First-principles data

[r²SCAN+rVV10] C4H8Cl2NpO3 (space group C2/c): lattice vibrational entropy at 50 K = 41 J/(mol K), lattice vibrational entropy at 100 K = 101 J/(mol K), lattice vibrational entropy at 200 K = 196 J/(mol K), lattice vibrational entropy at 298 K = 268 J/(mol K), lattice vibrational entropy at 600 K = 441 J/(mol K), lattice vibrational entropy at 1000 K = 607 J/(mol K)
[r2SCAN meta-GGA] pyrochlore Cd2Sb2O7: lattice vibrational entropy at 50 K = 18 J/(mol K), lattice vibrational entropy at 100 K = 62 J/(mol K), lattice vibrational entropy at 200 K = 153 J/(mol K), lattice vibrational entropy at 298 K = 230 J/(mol K), lattice vibrational entropy at 600 K = 394 J/(mol K), lattice vibrational entropy at 1000 K = 528 J/(mol K)
[r2SCAN meta-GGA] SrLaAl3O7 (space group Cmm2): lattice vibrational entropy at 50 K = 14 J/(mol K), lattice vibrational entropy at 100 K = 55 J/(mol K), lattice vibrational entropy at 200 K = 143 J/(mol K), lattice vibrational entropy at 298 K = 218 J/(mol K), lattice vibrational entropy at 600 K = 390 J/(mol K), lattice vibrational entropy at 1000 K = 533 J/(mol K)
[r2SCAN meta-GGA] Sr2TeF2 (space group I4/mmm): lattice vibrational entropy at 50 K = 21.0 J/(mol K), lattice vibrational entropy at 100 K = 62.5 J/(mol K), lattice vibrational entropy at 200 K = 128.5 J/(mol K), lattice vibrational entropy at 298 K = 174.0 J/(mol K), lattice vibrational entropy at 600 K = 258.0 J/(mol K), lattice vibrational entropy at 1000 K = 321.0 J/(mol K)
[r²SCAN+U] Ag2NiInF8 (space group P2/m): lattice vibrational entropy at 50 K = 46 J/(mol K), lattice vibrational entropy at 100 K = 122 J/(mol K), lattice vibrational entropy at 200 K = 257 J/(mol K), lattice vibrational entropy at 298 K = 358 J/(mol K), lattice vibrational entropy at 600 K = 553 J/(mol K), lattice vibrational entropy at 1000 K = 703 J/(mol K)
[r2SCAN meta-GGA] CrBe12 (space group I4/mmm): lattice vibrational entropy at 50 K = 1 J/(mol K), lattice vibrational entropy at 100 K = 12 J/(mol K), lattice vibrational entropy at 200 K = 66 J/(mol K), lattice vibrational entropy at 298 K = 134 J/(mol K), lattice vibrational entropy at 600 K = 308 J/(mol K), lattice vibrational entropy at 1000 K = 462 J/(mol K)
[r²SCAN+rVV10] SrLaAsTe (space group R3m): lattice vibrational entropy at 50 K = 24.0 J/(mol K), lattice vibrational entropy at 100 K = 68.8 J/(mol K), lattice vibrational entropy at 200 K = 130.0 J/(mol K), lattice vibrational entropy at 298 K = 168.4 J/(mol K), lattice vibrational entropy at 600 K = 237.2 J/(mol K), lattice vibrational entropy at 1000 K = 287.6 J/(mol K)
[r2SCAN meta-GGA] CaZrO3 (space group Cmcm): lattice vibrational entropy at 50 K = 4.5 J/(mol K), lattice vibrational entropy at 100 K = 20.5 J/(mol K), lattice vibrational entropy at 200 K = 61.0 J/(mol K), lattice vibrational entropy at 298 K = 96.5 J/(mol K), lattice vibrational entropy at 600 K = 173.0 J/(mol K), lattice vibrational entropy at 1000 K = 234.5 J/(mol K) [experiment: CaZrO3 (Pnma): standard entropy = 100.08 J/(mol K) (298 K)]
[r²SCAN+U+rVV10] Cs3Ti2Br9 (space group Cmc21): lattice vibrational entropy at 50 K = 153 J/(mol K), lattice vibrational entropy at 100 K = 322 J/(mol K), lattice vibrational entropy at 200 K = 535 J/(mol K), lattice vibrational entropy at 298 K = 669 J/(mol K), lattice vibrational entropy at 600 K = 909 J/(mol K), lattice vibrational entropy at 1000 K = 1086 J/(mol K)
[r²SCAN+rVV10] ordered MoSe0.5S1.5 (space group P-6m2): lattice vibrational entropy at 50 K = 3.9 J/(mol K), lattice vibrational entropy at 100 K = 15.6 J/(mol K), lattice vibrational entropy at 200 K = 44.4 J/(mol K), lattice vibrational entropy at 298 K = 68.1 J/(mol K), lattice vibrational entropy at 600 K = 116.1 J/(mol K), lattice vibrational entropy at 1000 K = 153.3 J/(mol K)
[r2SCAN meta-GGA] BaSc3(BO3)4 (space group R32): lattice vibrational entropy at 50 K = 20 J/(mol K), lattice vibrational entropy at 100 K = 80 J/(mol K), lattice vibrational entropy at 200 K = 218 J/(mol K), lattice vibrational entropy at 298 K = 336 J/(mol K), lattice vibrational entropy at 600 K = 604 J/(mol K), lattice vibrational entropy at 1000 K = 836 J/(mol K)
[r²SCAN+U] SrV4O10 (space group P-1): lattice vibrational entropy at 50 K = 15 J/(mol K), lattice vibrational entropy at 100 K = 63 J/(mol K), lattice vibrational entropy at 200 K = 174 J/(mol K), lattice vibrational entropy at 298 K = 272 J/(mol K), lattice vibrational entropy at 600 K = 489 J/(mol K), lattice vibrational entropy at 1000 K = 669 J/(mol K)
[r2SCAN meta-GGA] Ti3SiC2 (space group P63/mmc): lattice vibrational entropy at 50 K = 2.4 J/(mol K), lattice vibrational entropy at 100 K = 16.2 J/(mol K), lattice vibrational entropy at 200 K = 57.6 J/(mol K), lattice vibrational entropy at 298 K = 96.6 J/(mol K), lattice vibrational entropy at 600 K = 184.2 J/(mol K), lattice vibrational entropy at 1000 K = 256.8 J/(mol K)
[r²SCAN+U] FeIn2O4 (space group I41/amd): lattice vibrational entropy at 50 K = 10.5 J/(mol K), lattice vibrational entropy at 100 K = 38.5 J/(mol K), lattice vibrational entropy at 200 K = 98.7 J/(mol K), lattice vibrational entropy at 298 K = 149.8 J/(mol K), lattice vibrational entropy at 600 K = 258.3 J/(mol K), lattice vibrational entropy at 1000 K = 344.4 J/(mol K)
[r2SCAN meta-GGA] CuCr4GeS8 (space group F-43m): lattice vibrational entropy at 50 K = 21 J/(mol K), lattice vibrational entropy at 100 K = 85 J/(mol K), lattice vibrational entropy at 200 K = 235 J/(mol K), lattice vibrational entropy at 298 K = 351 J/(mol K), lattice vibrational entropy at 600 K = 580 J/(mol K), lattice vibrational entropy at 1000 K = 755 J/(mol K)
[r2SCAN meta-GGA] ZnGa2Se3S (space group P1): lattice vibrational entropy at 50 K = 28.0 J/(mol K), lattice vibrational entropy at 100 K = 82.6 J/(mol K), lattice vibrational entropy at 200 K = 172.9 J/(mol K), lattice vibrational entropy at 298 K = 235.9 J/(mol K), lattice vibrational entropy at 600 K = 352.8 J/(mol K), lattice vibrational entropy at 1000 K = 441.0 J/(mol K)
[r2SCAN meta-GGA] TmMoO4Cl (space group C2/m): lattice vibrational entropy at 50 K = 17.5 J/(mol K), lattice vibrational entropy at 100 K = 54.6 J/(mol K), lattice vibrational entropy at 200 K = 122.5 J/(mol K), lattice vibrational entropy at 298 K = 173.6 J/(mol K), lattice vibrational entropy at 600 K = 278.6 J/(mol K), lattice vibrational entropy at 1000 K = 363.3 J/(mol K)
[r2SCAN meta-GGA] Ag3TaS4 (space group Pmn21): lattice vibrational entropy at 50 K = 76.8 J/(mol K), lattice vibrational entropy at 100 K = 149.6 J/(mol K), lattice vibrational entropy at 200 K = 253.6 J/(mol K), lattice vibrational entropy at 298 K = 324.8 J/(mol K), lattice vibrational entropy at 600 K = 458.4 J/(mol K), lattice vibrational entropy at 1000 K = 559.2 J/(mol K)
[r2SCAN meta-GGA] double perovskite LiLa2RuO6: lattice vibrational entropy at 50 K = 16 J/(mol K), lattice vibrational entropy at 100 K = 56 J/(mol K), lattice vibrational entropy at 200 K = 141 J/(mol K), lattice vibrational entropy at 298 K = 214 J/(mol K), lattice vibrational entropy at 600 K = 368 J/(mol K), lattice vibrational entropy at 1000 K = 490 J/(mol K)
[r²SCAN+U] SrCrF4 (space group I4/mcm): lattice vibrational entropy at 50 K = 13.2 J/(mol K), lattice vibrational entropy at 100 K = 46.8 J/(mol K), lattice vibrational entropy at 200 K = 111.0 J/(mol K), lattice vibrational entropy at 298 K = 160.2 J/(mol K), lattice vibrational entropy at 600 K = 257.4 J/(mol K), lattice vibrational entropy at 1000 K = 331.8 J/(mol K)
[r2SCAN meta-GGA] cubic Laves phase PrNi2: lattice vibrational entropy at 50 K = 13.2 J/(mol K), lattice vibrational entropy at 100 K = 41.4 J/(mol K), lattice vibrational entropy at 200 K = 84.6 J/(mol K), lattice vibrational entropy at 298 K = 112.5 J/(mol K), lattice vibrational entropy at 600 K = 163.8 J/(mol K), lattice vibrational entropy at 1000 K = 201.9 J/(mol K) [experiment: standard entropy = 136.58 J/(mol K) (298.15 K, heat capacity integration)]
[r2SCAN meta-GGA] GeO (space group P212121): lattice vibrational entropy at 50 K = 5.4 J/(mol K), lattice vibrational entropy at 100 K = 15.6 J/(mol K), lattice vibrational entropy at 200 K = 34.8 J/(mol K), lattice vibrational entropy at 298 K = 50.0 J/(mol K), lattice vibrational entropy at 600 K = 81.2 J/(mol K), lattice vibrational entropy at 1000 K = 105.8 J/(mol K) [experiment: GeO (phase not stated): standard entropy = 50 J/(mol K) (298 K)]
[r²SCAN+U] NiTeO4 (space group Imma): lattice vibrational entropy at 50 K = 6.6 J/(mol K), lattice vibrational entropy at 100 K = 23.4 J/(mol K), lattice vibrational entropy at 200 K = 64.2 J/(mol K), lattice vibrational entropy at 298 K = 102.6 J/(mol K), lattice vibrational entropy at 600 K = 190.8 J/(mol K), lattice vibrational entropy at 1000 K = 263.4 J/(mol K)
[r2SCAN meta-GGA] Na3Cd2SbO6 (space group C2/m): lattice vibrational entropy at 50 K = 18 J/(mol K), lattice vibrational entropy at 100 K = 70 J/(mol K), lattice vibrational entropy at 200 K = 180 J/(mol K), lattice vibrational entropy at 298 K = 271 J/(mol K), lattice vibrational entropy at 600 K = 460 J/(mol K), lattice vibrational entropy at 1000 K = 607 J/(mol K)